Simulation summary

[r²SCAN] PdP3 (No. 204), (211) face, top layer P, then P, P and Pd2P2: work function φ = 4.93 eV